CdHgMg4S6 in P3m1 by mBJ => hole mass (harmonic mean over directions) 0.625 m_e
Li2GeBr4 in No. 139 by BEEF-vdW => hole mass (harmonic mean over directions) 0.269 m_e
ordered ZnS0.25Se0.5Te0.25 in No. 121 by DFT (r2SCAN) => hole mass (harmonic mean over directions) 0.335 m_e
ordered In0.125Ga0.125Al0.75P in No. 8 by DFT (PBEsol) => hole mass (harmonic mean over directions) 0.366 m_e
RbGaC2O6 in No. 148 by DFT-LDA (remark: doubtful) => hole mass (harmonic mean over directions) 3.586 m_e
CsClF in No. 139 by SOGGA (remark: doubtful) => hole mass (harmonic mean over directions) 5.402 m_e
ordered HgBr0.75Cl0.75I0.5 in No. 42 by DFT-LDA => hole mass (harmonic mean over directions) 0.501 m_e, highest zone-centre vibration of the computed cell 242.4 cm⁻¹
ordered HfTe0.5Se0.5S4 in No. 2 by optB88-vdW => hole mass (harmonic mean over directions) 0.325 m_e
Ge2N2O in No. 36, -1% uniaxial deformation along [010] by mBJ => hole mass (harmonic mean over directions) 1.808 m_e
Al7As4Sb3 in R3, +2.4% uniaxial strain along [0001] by DFT (PBEsol) => hole mass (harmonic mean over directions) 0.202 m_e, energy relative to the unstrained cell 4.807 meV/atom, uniaxial stress, positive in tension 2.556 GPa
Ca6SeS5 in No. 189 by WC => hole mass (harmonic mean over directions) 0.474 m_e
ordered Ga0.6Al0.4P0.8Sb0.2 in No. 160 by DFT (r2SCAN) => hole mass (harmonic mean over directions) 0.222 m_e
SrCl4 in P-1 by HLE16 (remark: doubtful) => hole mass (harmonic mean over directions) 2.062 m_e
lithium indium sulfide in No. 141 by MS2 (remark: doubtful) => hole mass (harmonic mean over directions) 0.690 m_e
ordered CuIn0.5Al0.5O2 in No. 10, external pressure of 1.5 GPa by DFT-LDA => hole mass (harmonic mean over directions) 1.081 m_e
yttrium trifluoride in No. 194 by DFT (r2SCAN) => hole mass (harmonic mean over directions) 2.344 m_e
In2Ga2Al3As7 in R3m by DFT (r2SCAN) => hole mass (harmonic mean over directions) 0.178 m_e
LaFBr2 in R3m, on the lattice of LaFI2 by r²SCAN+D3(BJ) => hole mass (harmonic mean over directions) 2.243 m_e
BaPtS3 in No. 194 by DFT (PBEsol) (remark: doubtful) => hole mass (harmonic mean over directions) 0.765 m_e
ordered Ga0.4Al0.6N in No. 44 by MS2 (remark: doubtful) => hole mass (harmonic mean over directions) 0.854 m_e
HfTi2Pt4Sb4 in No. 39 by OFR2 (remark: doubtful) => hole mass (harmonic mean over directions) 0.505 m_e
Y4N2STeSe in No. 2, P-1 atomic arrangement with 80% mixed pairs by DFT (PBEsol) (remark: doubtful) => hole mass (harmonic mean over directions) 0.457 m_e
LaScSe2O2 in No. 41 by hybrid DFT (HSE06) (remark: doubtful) => hole mass (harmonic mean over directions) 0.471 m_e
Ba4As2HBr in R-3m by MGGAC (remark: doubtful) => hole mass (harmonic mean over directions) 2.034 m_e
GaAl5P3As3 in Pmm2 by DFT (r2SCAN) => hole mass (harmonic mean over directions) 0.347 m_e, shear modulus (Hill average) 49.20 GPa, Young's modulus (Hill average) 123.3 GPa, Poisson's ratio (Hill average) 0.253, Vickers hardness (empirical estimate) 7.428 GPa
C8H18As2O4 in No. 12, external pressure of 4 GPa by r²SCAN+D3(BJ) (remark: doubtful) => hole mass (harmonic mean over directions) 3.331 m_e
BaLaNaS3 in No. 63 by EV93 => hole mass (harmonic mean over directions) 1.636 m_e
InAl5As3Sb3 in P3m1 by DFT (r2SCAN) => hole mass (harmonic mean over directions) 0.233 m_e
RbAuSe2 in No. 127 by WC => hole mass (harmonic mean over directions) 4.211 m_e
MgAs2O6 in No. 113 by HLE17 (remark: doubtful) => hole mass (harmonic mean over directions) 2.933 m_e
GaPO2S2 in No. 1 by EV93 => hole mass (harmonic mean over directions) 1.413 m_e
Ir2Sn2SeS in Pc, -1.2% biaxial strain in the (010) plane by r²SCAN+rVV10+SOC => hole mass (harmonic mean over directions) 0.294 m_e